{"compound": "K₂CePaS₄", "space_group": "No. 10", "method": "r2SCAN+rVV10", "total magnetic moment [μB per formula unit]": 0.00}
{"compound": "CaAlTiN3", "space_group": "P21", "method": "HSE06", "net moment [μB/formula unit]": 0.00}
{"compound": "LaSbO₃", "space_group": "No. 107", "method": "r2SCAN", "net moment per formula unit [μB]": 0.00}
{"compound": "Cs2SrFeO6", "space_group": "Fm-3m", "method": "PBEsol", "remark": "not the ground state", "magnetic moment per formula unit [μB]": 6.0}
{"compound": "TiMoAl₄", "space_group": "No. 74", "method": "PBEsol", "net magnetic moment [μB/formula unit]": 0.09}
{"compound": "MnGe", "space_group": "P63/mmc", "method": "r2SCAN", "net moment [μB/formula unit]": 3.1}
{"compound": "TiVCrC", "space_group": "No. 129", "method": "r2SCAN", "magnetic moment [μB per formula unit]": 0.00}
{"compound": "Co₅Pt₆Ni", "space_group": "No. 71", "method": "r2SCAN", "magnetic moment [μB/formula unit]": 13.38}
{"compound": "W₂CrIr₉", "space_group": "No. 123", "method": "r2SCAN", "net magnetic moment [μB per formula unit]": 2.65}
{"compound": "PtGa₂O₅", "space_group": "No. 12", "method": "r2SCAN", "total magnetic moment [μB per formula unit]": 0.00}
{"compound": "NbMn₄Cd", "space_group": "No. 216", "method": "rSCAN", "remark": "another spin order may be lower", "magnetic moment [μB per formula unit]": 13.0}
{"compound": "AgGaO2", "space_group": "Pna21", "method": "r2SCANh", "magnetic moment [μB/formula unit]": 0.00}
{"compound": "Pt₂In₂Te₅", "space_group": "No. 147", "method": "r2SCAN+rVV10", "total magnetic moment per formula unit [μB]": 0.00}
{"compound": "ScFe₆Sn₆", "space_group": "No. 191", "method": "PBE", "remark": "other calculations of this phase find no net moment", "total spin moment per formula unit [μB]": 12.50}
{"compound": "CaSnO₃", "space_group": "No. 62", "method": "r2SCAN", "total spin moment per formula unit [μB]": 0.00}
{"compound": "Ba₃Gd₄O₉", "space_group": "No. 146", "method": "r2SCAN", "total magnetic moment [μB per formula unit]": 0.00}
{"compound": "CsHgSb", "space_group": "No. 139", "method": "r2SCAN+rVV10", "net magnetic moment [μB per formula unit]": 0.00}
{"compound": "BaLuScO₄", "space_group": "No. 12", "method": "r2SCAN", "total magnetic moment [μB per formula unit]": 0.00}
{"compound": "LaZnPb", "space_group": "P63/mmc", "method": "r2SCAN", "total magnetic moment [μB per formula unit]": 0.00}
{"compound": "AgMg2AlS4", "space_group": "Pmn21", "method": "HSE06+D3", "magnetic moment [μB/formula unit]": 0.00}
{"compound": "La₆BO₆N₃", "space_group": "No. 63", "method": "r2SCAN", "magnetic moment per formula unit [μB]": 0.00}
{"compound": "AgZr₆C₃S₆", "space_group": "No. 162", "method": "r2SCAN", "total spin moment [μB per formula unit]": 0.00}
{"compound": "Fe₂Ge₃", "space_group": "No. 116", "method": "r2SCAN+D4", "net magnetic moment [μB/formula unit]": 0.00}
{"compound": "Fe₁₃Ti₇O₃₀", "space_group": "No. 1", "method": "r2SCAN+U", "total magnetic moment per formula unit [μB]": 12.0}
{"compound": "Mn₂As₂O₇", "space_group": "No. 12", "method": "PBEsol", "remark": "not the ground state", "magnetic moment [μB per formula unit]": 10.00}
{"compound": "TiAlAs2", "space_group": "P63/mmc", "method": "r2SCAN+rVV10", "total magnetic moment per formula unit [μB]": 0.00}
{"compound": "Nb₅GaSn₃", "space_group": "No. 193", "method": "r2SCAN", "total magnetic moment [μB per formula unit]": 0.00}
{"compound": "Cs₃InO₃", "space_group": "No. 14", "method": "HSE06", "net moment m per formula unit [μB]": 0.00}
{"compound": "Sc3Be2Si2As", "space_group": "P-6m2", "method": "r2SCAN+rVV10", "magnetic moment [μB per formula unit]": 0.00}
{"compound": "Nb₂TcB₂", "space_group": "No. 127", "method": "r2SCAN", "total spin moment [μB/formula unit]": 0.00}
{"compound": "Mn₂TeSe₂", "space_group": "No. 71", "method": "r2SCAN", "total magnetic moment [μB per formula unit]": 8.0}
{"compound": "Fe₂Co₂BeAs₂", "space_group": "No. 87", "method": "r2SCAN", "net magnetic moment [μB/formula unit]": 0.00}